DFT results

Calculations on Ti₃SiN (Cmcm) with DFT-r2SCAN yield an average energy of a set of vacancies of 2.47 eV.
Calculations on intermetallic ThTl₃ (Pm-3m) with DFT-r2SCAN yield an average energy of a set of vacancies of 0.98 eV.
With DFT-r2SCAN, we obtain for CaF2-type CoSi₂ an average energy of a set of vacancies of 1.84 eV.
Calculations on Zr4TaGe3 (I4/mcm) with DFT-r2SCAN yield an average energy of a set of vacancies of 2.20 eV.
With DFT-r2SCAN, we obtain for intermetallic CaAg₅Al₇ (Imm2) an average energy of a set of vacancies of 0.64 eV.